Crystal, Symmetry, Case, Functional, Result
silicon-III, -, external pressure of 6 GPa, LDA, lowest zone-centre optic mode frequency (negative when imaginary) 132.0 cm-1
KVO2(SO4)·3H2O, "P21, no. 4", -, r2SCAN, H–O nearest-neighbor distance 0.97 Å; S–O nearest-neighbor distance 1.45 Å; V–O nearest-neighbor distance 1.61 Å; K–O nearest-neighbor distance 2.75 Å